WZrK$_{2}$O$_{6}$ (Fm$\bar{3}$m, no. 225) by r2SCAN => lowest zone-centre optic mode frequency (negative when imaginary) 107.4 cm⁻¹, direction-averaged lattice contribution to the thermal conductivity at room temperature 9.002 W/mK, average lattice thermal conductivity of the isotopically pure crystal at room temperature 9.101 W/mK
SnZnLa$_{2}$S$_{5}$ (Cmc2$_{1}$, no. 36) by HSE06 with spin–orbit coupling => intrinsic Seebeck coefficient along the a axis at 600 K -361 μV/K, intrinsic Seebeck coefficient along the a axis at 900 K -342 μV/K, intrinsic Seebeck coefficient along the b axis at 600 K 196 μV/K, intrinsic Seebeck coefficient along the b axis at 900 K 176 μV/K, undoped c-axis Seebeck coefficient at 600 K 84 μV/K, undoped c-axis Seebeck coefficient at 900 K -17 μV/K
Ba2InO3F (P4/nmm), (100) surface, 4.2 Å film by HSE06 => surface EA 2.39 eV
NaBaHgAs (F-43m) by r2SCAN+rVV10 => ΔE$_{hull}$ 67 meV per atom, cohesive energy 2.56 eV atom⁻¹, ρ$_{calc}$ 6.33 g/cm³, energy of formation including the spin-orbit interaction -0.770 eV atom⁻¹
Mn$_{2}$Fe$_{3}$CrP$_{6}$O$_{24}$ (P1, no. 1) by r2SCAN+U => Mn 3d orbital occupancy per atom 5.0, band center ε_3d − E$_{VBM}$ of occupied Mn states -3.16 eV, Fe 3d orbital occupancy per atom 5.6, band center ε_3d − E$_{VBM}$ of occupied Fe states -6.18 eV, Cr 3d orbital occupancy per atom 3.9, band center ε_3d − E$_{VBM}$ of occupied Cr states -3.54 eV
AsNbO4 (P-1), sheet, 1 layer by LDA => surface EA 3.68 eV
RhZrSc (Cmcm, no. 63) by r2SCAN => size of the Zr NMR quadrupolar coupling C$_{Q}$ 43.6 MHz, max. NQR freq. (Zr) 13.0 MHz, V$_{zz}$(Rh) -4.53 ×10²¹ V/m², EFG asymmetry (Rh) 0.03
beta-tungsten disilicide, (10$\bar{1}$1) surface, terminated by half a layer of Si over Si, from the bulk band edges by HSE06 => surface EA 4.20 eV